{"formula": "YRuIrB2", "sg": "I-4m2, tetragonal", "xc": "r2SCAN", "energy above the hull (EAH) [meV atom⁻¹]": 61, "cohesive energy (E_coh) [eV per atom]": 6.69, "Fermi-level density of states [per eV per atom]": 0.18, "Sommerfeld parameter γ from the bare DOS at EF [mJ/(mol K²)]": 2.15, "density ρ [g/cm^3]": 9.33, "ΔEf with SOC [eV per atom]": -0.699}
{"formula": "BaFeCoP2", "sg": "I-4m2, tetragonal", "xc": "r2SCAN", "energy above the hull (EAH) [meV atom⁻¹]": 18, "cohesive energy (E_coh) [eV per atom]": 4.46, "Fermi-level density of states [per eV per atom]": 0.49, "Sommerfeld parameter γ from the bare DOS at EF [mJ/(mol K²)]": 5.75, "density ρ [g/cm^3]": 5.68}
{"formula": "Sc2Pt9Zn", "sg": "P4/mmm, tetragonal", "xc": "r2SCAN", "energy above the hull (EAH) [meV atom⁻¹]": 4, "cohesive energy (E_coh) [eV per atom]": 5.93, "Fermi-level density of states [per eV per atom]": 0.76, "Sommerfeld parameter γ from the bare DOS at EF [mJ/(mol K²)]": 21.4, "density ρ [g/cm^3]": 17.15, "ΔEf with SOC [eV per atom]": -0.845}
{"formula": "MgFeRu2C", "sg": "P4/mmm, tetragonal", "xc": "r2SCAN", "energy above the hull (EAH) [meV atom⁻¹]": 61, "cohesive energy (E_coh) [eV per atom]": 5.30, "Fermi-level density of states [per eV per atom]": 0.75, "Sommerfeld parameter γ from the bare DOS at EF [mJ/(mol K²)]": 8.80, "density ρ [g/cm^3]": 7.75}
{"formula": "CeRuB2", "sg": "Pnma", "xc": "r2SCAN", "energy above the hull (EAH) [meV atom⁻¹]": 0.0, "cohesive energy (E_coh) [eV per atom]": 6.28, "Fermi-level density of states [per eV per atom]": 0.21, "Sommerfeld parameter γ from the bare DOS at EF [mJ/(mol K²)]": 2.00, "density ρ [g/cm^3]": 8.52}
{"formula": "La2PtGa7", "sg": "P-4m2", "xc": "r2SCAN", "energy above the hull (EAH) [meV atom⁻¹]": 53, "cohesive energy (E_coh) [eV per atom]": 4.05, "Fermi-level density of states [per eV per atom]": 0.37, "Sommerfeld parameter γ from the bare DOS at EF [mJ/(mol K²)]": 8.8, "density ρ [g/cm^3]": 7.98, "ΔEf with SOC [eV per atom]": -0.708}
{"formula": "ScMgZrIn", "sg": "Pmmm, orthorhombic", "xc": "r2SCAN", "energy above the hull (EAH) [meV atom⁻¹]": 19, "cohesive energy (E_coh) [eV per atom]": 3.76, "Fermi-level density of states [per eV per atom]": 0.47, "Sommerfeld parameter γ from the bare DOS at EF [mJ/(mol K²)]": 4.40, "density ρ [g/cm^3]": 5.14}
{"formula": "MnCoZn", "sg": "I4mm", "xc": "r2SCAN", "energy above the hull (EAH) [meV atom⁻¹]": 45, "cohesive energy (E_coh) [eV per atom]": 3.25, "Fermi-level density of states [per eV per atom]": 0.45, "Sommerfeld parameter γ from the bare DOS at EF [mJ/(mol K²)]": 3.15, "density ρ [g/cm^3]": 7.92}